We ran r2SCAN+rVV10 on ErAsSe (P4/nmm, no. 129) and found that its volume is 21.3 Å³ per atom.
We ran PBEsol+DMFT on Mo₂SiGe₃ (Amm2, no. 38) and found that its largest lasting moment of a d shell in the paramagnet is 0.056 μB, its largest instantaneous moment of a d shell is 1.700 μB and its mass enhancement of the quasiparticles is 1.064.
We ran r2SCAN meta-GGA on Zn₂GaCr₃Se₈ (R-3m, no. 166) and found that its vibrational free energy (50 K) is 31 meV/atom, its vibrational free energy (100 K) is 28 meV/atom, its vibrational free energy (200 K) is 10 meV/atom, its vibrational free energy (298 K) is -19 meV/atom, its vibrational free energy (600 K) is -151 meV/atom and its vibrational free energy (1000 K) is -386 meV/atom.
When KLi₃PbO₄ (P-1, no. 2) is calculated with r2SCAN shifted to the HSE06 gap, the refractive index at long wavelengths is 1.90, the electronic permittivity is 3.60, the refractive index at 589 nm is 1.97, the birefringence at long wavelengths is 0.088, the birefringence at 589 nm is 0.098 and the Abbe number is 14.
We ran PET-MAD-S 1.6 (machine-learned potential) on Mg₂Cd₃SeTe₄ (R3m, no. 160) (+1.6% biaxial strain in the (10-10) plane) and found that its lowest optical phonon at the zone centre (negative if imaginary) is 22.30 cm⁻¹.
We ran HSE06+BSE on Sc₂TaVO₈ (Amm2, no. 38) and found that its binding energy of the lowest direct exciton is 1.379 eV, its energy of the lowest bright exciton is 3.689 eV and its refractive index at 589 nm with excitons is 2.122.
When electrons in BaWO4 (Cmcm) is calculated with HSE06 + spin-orbit coupling, the highest power factor over relaxation time (with a coefficient of at least 100 microvolt per K, 300 K) is 3.5 ×10¹⁰ W/(m K² s).
When Tl₂BaSn₂S₄ (C2/m, no. 12) is calculated with r2SCAN+rVV10, the mean Bader charge (Tl) is 0.52 e, the mean Bader charge (Ba) is 1.45 e, the mean Bader charge (Sn) is 0.90 e and the mean Bader charge (S) is -1.08 e.